1. trigonal Zr2TiRh9 (P-3m1): DFT (r2SCAN) lowest zone-center optical phonon frequency (negative if imaginary) 103.8 cm^-1
2. monoclinic Ba2LaAsO6 (C2/m): MACE-MPA-0 (machine-learned potential) lowest zone-center optical phonon frequency (negative if imaginary) 71.09 cm^-1
3. Sb4S5 (P21): PET-OMAD-S+D3(BJ) (machine-learned potential) lowest zone-center optical phonon frequency (negative if imaginary) 31.83 cm^-1
4. monoclinic Y2Ag2HfZrS8 (C2/m): MACE-MPA-0 (machine-learned potential) lowest zone-center optical phonon frequency (negative if imaginary) 40.84 cm^-1
5. B19 VPt (Pmma), +1.5% [001] uniaxial strain: DFT (PBEsol) lowest zone-center optical phonon frequency (negative if imaginary) 94.19 cm^-1
6. rhombohedral H6O2ICl (R3m), (0001) biaxial strain, ε = -2%: rVV10 lowest zone-center optical phonon frequency (negative if imaginary) 70.58 cm^-1
7. tetragonal ScZrBi (P4/nmm): DFT (r2SCAN) lowest zone-center optical phonon frequency (negative if imaginary) 64.42 cm^-1
8. tetragonal ZrPt6Al (P4/mmm): DFT (PBEsol) lowest zone-center optical phonon frequency (negative if imaginary) 85.38 cm^-1
9. rhombohedral Na4ZnSb2 (R-3m): PET-MAD-S 1.6+D3(BJ) (machine-learned potential) lowest zone-center optical phonon frequency (negative if imaginary) 14.51 cm^-1
10. tetragonal La3ZnIn2 (P4/mmm), (001) biaxial strain, ε = +1.5%: DFT (PBEsol) lowest zone-center optical phonon frequency (negative if imaginary) 61.02 cm^-1
11. trigonal Pd4CuIn5 (P3m1): PET-OMat-S (machine-learned potential) lowest zone-center optical phonon frequency (negative if imaginary) 13.03 cm^-1
12. CdZn4Se5 (R3m), -1.5% biaxial strain in the (0001) plane: DFT (r2SCAN) lowest zone-center optical phonon frequency (negative if imaginary) 29.99 cm^-1